{"compound": "Al2Si2S3O3", "space_group": "P1", "method": "HISS", "unit cell volume (10 atoms) [Å³]": 141.7}
{"compound": "Pt₂Al₃", "space_group": "#164", "method": "DFT-PBEsol", "unit cell volume [Å³]": 79.33, "number of atoms in the cell": 5}
{"compound": "Zn7Al", "space_group": "Fm-3m", "method": "PET-MAD-S 1.6 (machine-learned potential)", "cell volume (32 atoms) [Å³]": 465.6}
{"compound": "Al2SSe2", "space_group": "Cm", "method": "DFT-PBEsol", "cell volume (10 atoms) [Å³]": 233.9, "volume per atom [Å³]": 23.39}
{"compound": "strontium magnesium molybdate", "space_group": "#87", "method": "DFT-PBEsol", "unit-cell volume (20 atoms) [Å³]": 243.8}
{"compound": "TiFePd", "space_group": "#74", "method": "PET-OMat-S (machine-learned potential)", "unit cell volume [Å³]": 177.9, "number of formula units Z": 4}
{"compound": "PtRu", "space_group": "#166", "method": "DFT (r2SCAN)", "unit cell volume (hexagonal axes) [Å³]": 86.54, "number of atoms in the cell": 6}
{"compound": "BaCaV₂O₇", "space_group": "#5", "method": "DFT (r2SCAN)", "unit-cell volume [Å³]": 357.3, "number of atoms in the cell": 22}
{"compound": "anatase-type stannic oxide", "space_group": "#141", "method": "MACE-MPA-0+D3(BJ) (machine-learned potential)", "unit cell volume [Å³]": 166.2, "number of formula units Z": 4, "volume per atom [Å³]": 13.85}
{"compound": "C₁₁H₁₇NS₃", "space_group": "#1", "method": "rVV10", "unit-cell volume [Å³]": 309.5, "number of atoms in the cell": 32}
{"compound": "δ-Ni₂Al₃", "method": "DFT-PBE", "volume of the conventional unit cell (5 atoms) [Å³]": 69.40}
{"compound": "C15 HfV₂", "space_group": "#227", "method": "DFT-PBEsol", "volume of the unit cell (24 atoms) [Å³]": 378.7, "volume per atom [Å³]": 15.78}
{"compound": "BNbO₄", "space_group": "#65", "method": "rev-vdW-DF2", "volume of the unit cell [Å³]": 114.2, "number of formula units Z": 2}
{"compound": "Mn3Co4", "space_group": "I4/mmm", "method": "DFT (r2SCAN)", "unit cell volume [Å³]": 163.5, "number of atoms in the cell": 14}
{"compound": "CsCl-type rubidium chloride", "method": "PET-OMAD-S (machine-learned potential)", "volume of the unit cell (Z = 1) [Å³]": 58.71}
{"compound": "Rb₃KTe₂", "space_group": "#115", "method": "WC", "unit-cell volume [Å³]": 293.0, "number of formula units Z": 1}